Calculated properties

We ran rVV10 on YGaI4 in C2/m and found that its unit cell volume is 482.7 Å³ and its number of atoms in the cell is 12.
We ran DFT-LDA on ZnHfO3 in R3c and found that its unit cell volume (hexagonal axes, Z = 6) is 332.3 Å³.
When MgHf3N4 in Pm-3m is calculated with DFT-LDA, the unit cell volume is 86.92 Å³ and the number of formula units Z is 1.
When Cd2SeTe in P3m1 is calculated with r²SCAN, the unit cell volume (4 atoms) is 127.2 Å³ and the volume per atom is 31.79 Å³.
When BiSb3SeTe5 in Pm is calculated with rVV10, the unit cell volume is 337.0 Å³, the number of atoms in the cell is 10 and the volume per atom is 33.70 Å³.
We ran r2SCAN+U on Ba3FeTa2O9 in P-3m1 and found that its unit cell volume is 207.9 Å³ and its number of atoms in the cell is 15.
We ran GGA-PBE on InI in Pm-3m and found that its unit cell volume is 75.85 Å³, its number of formula units Z is 1 and its volume per atom is 37.92 Å³.
When Ti4PdPt3Sn4 in P-43m is calculated with DFT-LDA, the unit cell volume (12 atoms) is 228.5 Å³.